Ca3AsN [Pnma]
functional: GGA-PBE
volume of the conventional unit cell (Z = 4): 433.2 Å³

GaLaN2 [P2_12_12_1]
functional: r2SCAN meta-GGA
conventional cell volume: 230.1 Å³
number of atoms in the cell: 16

CsZnIrCl6 [P312]
functional: GGA-PBEsol
unit cell volume (9 atoms): 261.0 Å³

Mg2Si2PSb3 [C2]
functional: HSE06 hybrid DFT
unit cell volume: 437.7 Å³
number of formula units Z: 2
volume per atom: 27.36 Å³

GeSe2O8 [C2/m]
functional: DFT-LDA
unit-cell volume (22 atoms): 293.2 Å³

strontium hexafluorosilicate [R-3]
functional: r2SCAN meta-GGA
cell volume (hexagonal axes, Z = 3): 277.7 Å³
volume per atom: 11.57 Å³

BeNi2P2 [I4/mmm]
functional: r2SCAN meta-GGA
unit cell volume (Z = 2): 123.5 Å³

V2Nb2Ta2AsP5 [Cm]
functional: r2SCAN meta-GGA
unit cell volume: 366.8 Å³
number of formula units Z: 2

Sb4SeS3I4 [Pm]
functional: PBE+D3(BJ)
unit-cell volume (Z = 1): 351.5 Å³
volume per atom: 29.29 Å³

wurtzite aluminum arsenide
functional: GGA-PBEsol
volume of the conventional unit cell: 91.69 Å³
number of formula units Z: 2

Mn2NaKAs2 [P4/nmm]
functional: r2SCAN meta-GGA
unit cell volume (12 atoms): 271.9 Å³

AlZr2Sc [P4/mmm]
functional: rVV10
unit cell volume: 84.54 Å³
number of formula units Z: 1

AgCrO2 [C2/m]
functional: PBE+U
unit cell volume (Z = 2): 99.96 Å³
volume per atom: 12.50 Å³

AlInS2 [C2/c]
functional: HSE06 hybrid DFT
cell volume V: 412.2 Å³
number of formula units Z: 4
volume per atom: 25.76 Å³

Mn5O8 [C2/m]
functional: HSE06 hybrid DFT
cell volume (26 atoms): 270.9 Å³
volume per atom: 10.42 Å³

silver aluminium selenide [P4_2/m]
functional: AM05
unit cell volume: 235.8 Å³
number of atoms in the cell: 8
volume per atom: 29.47 Å³

IrGd6Cl10 [P-1]
functional: r2SCAN+rVV10
unit cell volume: 477.7 Å³
number of formula units Z: 1

InAl4PAs4 [R3m]
functional: GFN1-xTB (tight binding)
unit cell volume (hexagonal axes): 675.6 Å³
number of atoms in the cell: 30

InRh2Ca2 [P4/mbm]
functional: r2SCAN meta-GGA
unit cell volume (10 atoms): 214.9 Å³

PtCo [R3m]
functional: MEAM (force field)
unit-cell volume (hexagonal axes, 24 atoms): 322.7 Å³
volume per atom: 13.44 Å³

PdKF6 [R-3m]
functional: r2SCAN meta-GGA
unit cell volume (hexagonal axes): 342.4 Å³
number of atoms in the cell: 24

MgGeSb2 [P-4m2]
functional: r2SCAN+rVV10
unit cell volume (Z = 1): 124.2 Å³

Al3As3Si3SeS2 [P31m]
functional: r2SCAN+D3(BJ)
unit-cell volume (12 atoms): 275.7 Å³

Al2PBi [R3m]
functional: r2SCAN meta-GGA
cell volume V (hexagonal axes): 310.3 Å³
number of atoms in the cell: 12